DFT results

AuV6As [Pm-3]; r2SCAN; magnitude of e²qQ/h at the As site: 12.7 MHz; highest-frequency As NQR line: 6.34 MHz
Cd2Na2CsF7 [I4/mmm]; r2SCAN; magnitude of e²qQ/h at the Na site: 1.36 MHz; highest-frequency Na NQR line: 0.680 MHz; electric field gradient Vzz at Cd: -1.76 ×10²¹ V/m²; asymmetry parameter η of the Cd EFG tensor: 0.00
HfTiO4 [I41/a]; r2SCAN; magnitude of e²qQ/h at the Ti site: 39.8 MHz; highest-frequency Ti NQR line: 8.54 MHz; electric field gradient Vzz at O: -2.01 ×10²¹ V/m²; asymmetry parameter η of the O EFG tensor: 0.50; magnitude of e²qQ/h at the O site: 1.24 MHz; highest-frequency O NQR line: 0.357 MHz
SrCu2(BO3)2 [I4/mcm]; r2SCAN; magnitude of e²qQ/h at the Cu site: 27.6 MHz; highest-frequency Cu NQR line: 14.0 MHz; electric field gradient Vzz at B: 2.58 ×10²¹ V/m²; asymmetry parameter η of the B EFG tensor: 0.02; magnitude of e²qQ/h at the B site: 2.54 MHz; highest-frequency B NQR line: 1.27 MHz
HfTi2Sn [Cmcm]; r2SCAN; magnitude of e²qQ/h at the Ti site: 29.1 MHz; highest-frequency Ti NQR line: 6.09 MHz; electric field gradient Vzz at Sn: 3.96 ×10²¹ V/m²; asymmetry parameter η of the Sn EFG tensor: 0.88
InScCa [P6_3/mmc]; r2SCAN; magnitude of e²qQ/h at the Sc site: 6.80 MHz; highest-frequency Sc NQR line: 1.46 MHz; electric field gradient Vzz at In: 7.75 ×10²¹ V/m²; asymmetry parameter η of the In EFG tensor: 0.00; magnitude of e²qQ/h at the In site: 145 MHz; highest-frequency In NQR line: 24.1 MHz
Co2CaCsCl8 [P-1]; r2SCAN+U+rVV10; magnitude of e²qQ/h at the Ca site: 0.289 MHz; highest-frequency Ca NQR line: 0.060 MHz; electric field gradient Vzz at Co: -6.66 ×10²¹ V/m²; asymmetry parameter η of the Co EFG tensor: 0.21; magnitude of e²qQ/h at the Co site: 67.6 MHz; highest-frequency Co NQR line: 14.4 MHz
SrNpHfO6 [P-31c]; r2SCAN+U; magnitude of e²qQ/h at the Hf site: 1110 MHz; highest-frequency Hf NQR line: 238 MHz; electric field gradient Vzz at O: 2.39 ×10²¹ V/m²; asymmetry parameter η of the O EFG tensor: 0.42; magnitude of e²qQ/h at the O site: 1.48 MHz; highest-frequency O NQR line: 0.430 MHz
Au3Mg2Sc [P4/mmm]; r2SCAN; magnitude of e²qQ/h at the Mg site: 0.225 MHz; highest-frequency Mg NQR line: 0.068 MHz
Ni4Cr [I4/m]; r2SCAN; magnitude of e²qQ/h at the Ni site: 7.13 MHz; highest-frequency Ni NQR line: 3.81 MHz
AlAuNb [P-6m2]; r2SCAN; magnitude of e²qQ/h at the Al site: 7.58 MHz; highest-frequency Al NQR line: 2.27 MHz
Sn3InMg4Sr2 [P-4m2]; r2SCAN; magnitude of e²qQ/h at the In site: 314 MHz; highest-frequency In NQR line: 52.3 MHz
RbK2C2O6 [R-3m]; r2SCAN; magnitude of e²qQ/h at the K site: 1.60 MHz; highest-frequency K NQR line: 0.802 MHz; electric field gradient Vzz at C: 3.08 ×10²¹ V/m²; asymmetry parameter η of the C EFG tensor: 0.00; electric field gradient Vzz at O: 9.32 ×10²¹ V/m²; asymmetry parameter η of the O EFG tensor: 0.25
MnN4H8Cl2 [C2/m]; r2SCAN+rVV10; magnitude of e²qQ/h at the N site: 4.69 MHz; highest-frequency N NQR line: 4.57 MHz; electric field gradient Vzz at Cl: 4.32 ×10²¹ V/m²; asymmetry parameter η of the Cl EFG tensor: 0.22; magnitude of e²qQ/h at the Cl site: 8.52 MHz; highest-frequency Cl NQR line: 4.30 MHz
C10H10CoI [Cmcm]; r2SCAN+rVV10; magnitude of e²qQ/h at the I site: 18.6 MHz; highest-frequency I NQR line: 5.50 MHz
ZrMnSe3 [C2/m]; r2SCAN; magnitude of e²qQ/h at the Zr site: 5.96 MHz; highest-frequency Zr NQR line: 1.78 MHz
Ag2ScCa2 [P4/mbm]; r2SCAN; magnitude of e²qQ/h at the Sc site: 9.19 MHz; highest-frequency Sc NQR line: 1.97 MHz; electric field gradient Vzz at Ag: -3.24 ×10²¹ V/m²; asymmetry parameter η of the Ag EFG tensor: 0.91
Ba2SrWO6 [P21/c]; r2SCAN; magnitude of e²qQ/h at the Sr site: 14.0 MHz; highest-frequency Sr NQR line: 2.24 MHz; electric field gradient Vzz at W: 2.00 ×10²¹ V/m²; asymmetry parameter η of the W EFG tensor: 0.89
OsNaO4 [I4_1/a]; r2SCAN; magnitude of e²qQ/h at the O site: 4.44 MHz; highest-frequency O NQR line: 1.22 MHz
LaCrO4 [I41/amd]; r2SCAN+U; magnitude of e²qQ/h at the Cr site: 20.3 MHz; highest-frequency Cr NQR line: 10.2 MHz; electric field gradient Vzz at O: -5.00 ×10²¹ V/m²; asymmetry parameter η of the O EFG tensor: 0.70; magnitude of e²qQ/h at the O site: 3.10 MHz; highest-frequency O NQR line: 0.861 MHz
RuCoSrSi2 [I-4m2]; r2SCAN; magnitude of e²qQ/h at the Co site: 13.2 MHz; highest-frequency Co NQR line: 2.82 MHz; electric field gradient Vzz at Ru: 3.92 ×10²¹ V/m²; asymmetry parameter η of the Ru EFG tensor: 0.00; magnitude of e²qQ/h at the Ru site: 43.6 MHz; highest-frequency Ru NQR line: 13.1 MHz
2H delafossite GaCuO2; r2SCAN; magnitude of e²qQ/h at the Ga site: 12.1 MHz; highest-frequency Ga NQR line: 6.05 MHz; electric field gradient Vzz at O: 2.01 ×10²¹ V/m²; asymmetry parameter η of the O EFG tensor: 0.00; magnitude of e²qQ/h at the O site: 1.24 MHz; highest-frequency O NQR line: 0.373 MHz
RuScBa2O6 [Fm-3m]; r2SCAN; magnitude of e²qQ/h at the Sc site: 0.949 MHz; highest-frequency Sc NQR line: 0.203 MHz; electric field gradient Vzz at Ru: -0.025 ×10²¹ V/m²; asymmetry parameter η of the Ru EFG tensor: 0.00; magnitude of e²qQ/h at the Ru site: 0.279 MHz; highest-frequency Ru NQR line: 0.084 MHz
WCoSr2O6 [C2/m]; r2SCAN+U; magnitude of e²qQ/h at the Co site: 105 MHz; highest-frequency Co NQR line: 22.5 MHz; electric field gradient Vzz at W: 2.55 ×10²¹ V/m²; asymmetry parameter η of the W EFG tensor: 0.50
GdLiCl4 [I4_1/a]; r2SCAN; magnitude of e²qQ/h at the Gd site: 17.3 MHz; highest-frequency Gd NQR line: 8.65 MHz; electric field gradient Vzz at Cl: -6.24 ×10²¹ V/m²; asymmetry parameter η of the Cl EFG tensor: 0.50; magnitude of e²qQ/h at the Cl site: 12.3 MHz; highest-frequency Cl NQR line: 6.41 MHz
Pd8Bi2Sb [C2/m]; r2SCAN; magnitude of e²qQ/h at the Sb site: 84.3 MHz; highest-frequency Sb NQR line: 25.0 MHz
BiBa4S2 [Cmcm]; r2SCAN+rVV10; magnitude of e²qQ/h at the S site: 1.55 MHz; highest-frequency S NQR line: 0.823 MHz
RbBeAs [C2/m]; r2SCAN+rVV10; magnitude of e²qQ/h at the Be site: 1.08 MHz; highest-frequency Be NQR line: 0.545 MHz; electric field gradient Vzz at As: 3.92 ×10²¹ V/m²; asymmetry parameter η of the As EFG tensor: 0.49; magnitude of e²qQ/h at the As site: 29.5 MHz; highest-frequency As NQR line: 15.3 MHz
AlPd6Ba2P [R-3m]; r2SCAN; magnitude of e²qQ/h at the Al site: 20.1 MHz; highest-frequency Al NQR line: 6.03 MHz; electric field gradient Vzz at P: 1.47 ×10²¹ V/m²; asymmetry parameter η of the P EFG tensor: 0.00
Rb2Mn2C12O12·2H2O [P2_1/c]; r2SCAN+rVV10; magnitude of e²qQ/h at the Mn site: 28.7 MHz; highest-frequency Mn NQR line: 8.11 MHz
TiCe2LiO6 [P2_1/c]; r2SCAN+U; magnitude of e²qQ/h at the Ti site: 9.46 MHz; highest-frequency Ti NQR line: 1.83 MHz
MoCrO3 [R-3]; r2SCAN+U; magnitude of e²qQ/h at the Mo site: 1.12 MHz; highest-frequency Mo NQR line: 0.337 MHz; electric field gradient Vzz at O: -3.90 ×10²¹ V/m²; asymmetry parameter η of the O EFG tensor: 0.42; magnitude of e²qQ/h at the O site: 2.41 MHz; highest-frequency O NQR line: 0.700 MHz